Formula; Space group; Method; Result
CsYZnTe3; Cmcm; r2SCAN+rVV10; "unit cell volume (Z = 4) 853.7 Å³; volume per atom 35.57 Å³"
SbAlPAs; P-4m2; rMS-RPBEl; "volume of the unit cell (8 atoms) 213.1 Å³; volume per atom 26.64 Å³"
Li2Mo3Te4; P-1; r2SCAN; "cell volume 410.9 Å³; number of formula units Z 2"
NbMo3Se8; Pmm2; r2SCAN+D3(BJ); "cell volume V 249.3 Å³; number of atoms in the cell 12; volume per atom 20.77 Å³"
ordered Si1.5Sn0.5C; P3m1; PBEsol; "conventional cell volume 181.4 Å³; number of atoms in the cell 12"
ThPt2Si2; P4/nmm; r2SCAN; "unit cell volume 179.2 Å³; number of formula units Z 2; volume per atom 17.92 Å³"
Hg2Ge2N3As; C2; LDA; conventional cell volume (Z = 2) 248.5 Å³
SrAg5; F-43m; r2SCAN; "unit cell volume (Z = 4) 500.8 Å³; volume per atom 20.86 Å³"
InGa2AlP4; C2/m; LDA; unit cell volume (16 atoms) 275.8 Å³
WRh3; P63/mmc; r2SCAN; volume of the unit cell (8 atoms) 112.3 Å³
InAu2Sb; P4/mmm; PBEsol; cell volume (4 atoms) 89.60 Å³
NaAgCO3; Ibca; r2SCAN; "cell volume V 601.4 Å³; number of atoms in the cell 48"